Calculated properties

Compound  Space group  Functional  Result
Co5Ge2  C2/m  r2SCAN  volume of the conventional unit cell (Z = 2) 161.4 Å³; volume per atom 11.53 Å³
NaBa2O6I  Fm-3m  PBEsol  unit cell volume (40 atoms) 573.4 Å³; volume per atom 14.34 Å³